Simulation summary

compound; symmetry; system; theory; result
LaY2Ir2PtZn3; Amm2; -; r²SCAN; E_form -0.81 eV/atom
LaMoN3; R3c; -; r²SCAN; energy spacing of the two uppermost valence bands 0.58 eV
orthorhombic CaTa2O6; -; migration of the O vacancy, ion charge: -2, path: the easiest; HSE06 on a learned potential's paths; diffusion energy barrier 0.96 eV
Mg2Nb2O7; P-1; -; r²SCAN; bulk modulus B 81.6 GPa
NiCN2; P63/mmc; -; r²SCAN; "electric field gradient Vzz at Ni 0.69 ×10²¹ V/m²; Ni-site field-gradient asymmetry parameter 0.00; Ni quadrupolar coupling constant CQ (absolute value) 2.70 MHz; highest NQR transition frequency for Ni 1.35 MHz; electric field gradient Vzz at C -3.94 ×10²¹ V/m²; C-site field-gradient asymmetry parameter 0.00"
PrAgAs2; Pnma; -; r²SCAN; "450 nm reflectance 48 %; 550 nm reflectance 45 %; 633 nm reflectance 46 %; 650 nm reflectance 45 %"
Bi2Cu2ScO4Te2; I4/mmm; -; r2SCAN+rVV10; "imaginary dielectric function ε2 (interband only) at 3 eV 8.4; imaginary dielectric function ε2 (interband only) at 5 eV 7.8"
C4HN5; P21/c; -; r2SCAN+D4; net spin moment 0.00 μB/atom